DFT-r2SCAN run on tetragonal Ga6ScLa (P4/mmm, No. 123) finished: electrons per atom (filled shells, Ga 4s) = 1.2, band centre from the Fermi level (filled shells, Ga 4s) = -5.87 eV, electrons per atom (filled shells, Ga 4p) = 1.9, band centre from the Fermi level (filled shells, Ga 4p) = -3.22 eV
r²SCAN+rVV10 run on rhombohedral RhCa2Si (R3m, No. 160) finished: electrons per atom (filled shells, Rh 4d) = 8.7, band centre from the Fermi level (filled shells, Rh 4d) = -2.79 eV, electrons per atom (filled shells, Si 3p) = 3.3, band centre from the Fermi level (filled shells, Si 3p) = -2.96 eV
DFT-r2SCAN run on rhombohedral InMg16Ba2 (R3m, No. 160) finished: electrons per atom (filled shells, Ba 5p) = 6.0, band centre from the Fermi level (filled shells, Ba 5p) = -13.75 eV, electrons per atom (filled shells, In 5s) = 1.7, band centre from the Fermi level (filled shells, In 5s) = -5.32 eV, electrons per atom (filled shells, In 5p) = 3.7, band centre from the Fermi level (filled shells, In 5p) = -2.07 eV
r²SCAN+rVV10 run on triclinic C8H15N3S (P-1, No. 2) finished: electrons per atom (filled shells, C 2p) = 2.8, band centre from the valence band top (filled shells, C 2p) = -4.86 eV, electrons per atom (filled shells, H 1s) = 0.7, band centre from the valence band top (filled shells, H 1s) = -5.36 eV, electrons per atom (filled shells, N 2p) = 3.6, band centre from the valence band top (filled shells, N 2p) = -5.53 eV
r²SCAN+rVV10 run on C34H28CaN2O8P2 (C2) finished: electrons per atom (filled shells, C 2p) = 2.8, band centre from the valence band top (filled shells, C 2p) = -4.66 eV, electrons per atom (filled shells, P 3p) = 1.1, band centre from the valence band top (filled shells, P 3p) = -5.79 eV, electrons per atom (filled shells, O 2p) = 4.9, band centre from the valence band top (filled shells, O 2p) = -3.62 eV
r²SCAN+U run on In3NpCl6 (P21/c) finished: electrons per atom (filled shells, Cl 3p) = 5.4, band centre from the valence band top (filled shells, Cl 3p) = -3.30 eV
r²SCAN+U run on monoclinic Co2CeBa2O6 (C2/m, No. 12) finished: electrons per atom (filled shells, Ba 5p) = 5.9, band centre from the valence band top (filled shells, Ba 5p) = -11.60 eV, electrons per atom (filled shells, Ce 5d) = 1.5, band centre from the valence band top (filled shells, Ce 5d) = -3.38 eV, electrons per atom (filled shells, Ce 4f) = 0.9, band centre from the valence band top (filled shells, Ce 4f) = -1.78 eV
DFT-r2SCAN run on Dy (R-3m) finished: electrons per atom (filled shells, Dy 5d) = 2.1, band centre from the Fermi level (filled shells, Dy 5d) = -1.06 eV
DFT-r2SCAN run on Pd2Pt3Cu3 (C2/m) finished: electrons per atom (filled shells, Pd 4d) = 9.3, band centre from the Fermi level (filled shells, Pd 4d) = -2.81 eV, electrons per atom (filled shells, Pt 5d) = 9.0, band centre from the Fermi level (filled shells, Pt 5d) = -3.24 eV, electrons per atom (filled shells, Cu 3d) = 9.8, band centre from the Fermi level (filled shells, Cu 3d) = -2.25 eV
r²SCAN+rVV10 run on Cd2ICl3 (C2/m) finished: electrons per atom (filled shells, Cd 4d) = 10, band centre from the valence band top (filled shells, Cd 4d) = -7.69 eV, electrons per atom (filled shells, I 5p) = 5.5, band centre from the valence band top (filled shells, I 5p) = -1.55 eV, electrons per atom (filled shells, Cl 3p) = 5.7, band centre from the valence band top (filled shells, Cl 3p) = -2.66 eV
r²SCAN+rVV10 run on rhombohedral CdK2Rb2Sb2 (R-3m, No. 166) finished: electrons per atom (filled shells, Rb 4p) = 6.0, band centre from the valence band top (filled shells, Rb 4p) = -11.75 eV, electrons per atom (filled shells, K 3p) = 6.0, band centre from the valence band top (filled shells, K 3p) = -14.70 eV, electrons per atom (filled shells, Cd 4d) = 10, band centre from the valence band top (filled shells, Cd 4d) = -8.59 eV
DFT-r2SCAN run on K2PaF6 (P-62m) finished: electrons per atom (filled shells, F 2p) = 5.5, band centre from the valence band top (filled shells, F 2p) = -6.23 eV